DFT results

At the r2SCAN+rVV10 level, BaNiAs (space group Pnma, no. 62) shows a mean interband ε″ (800–2500 nm) of 13. According to DFT-r2SCAN, ZrTi3 (space group Pmmn) has a mean interband ε″ (800–2500 nm) of 47. According to DFT-r2SCAN, neodymium tetraboride (space group P4/mbm, no. 127) has a mean interband ε″ (800–2500 nm) of 31. At the DFT-r2SCAN level, La₃CrC₃ (space group Cmcm, no. 63) shows a mean interband ε″ (800–2500 nm) of 13. According to DFT-r2SCAN, ScPd₈Sb₂ (space group Immm, no. 71) has a mean interband ε″ (800–2500 nm) of 38. According to DFT-r2SCAN, TaAg2Au8 (space group Immm) has a mean interband ε″ (800–2500 nm) of 41. At the DFT-r2SCAN level, D023-vanadium trialuminide shows a mean interband ε″ (800–2500 nm) of 31. According to DFT-r2SCAN, LaCuGaAl (space group R3m) has a mean interband ε″ (800–2500 nm) of 21.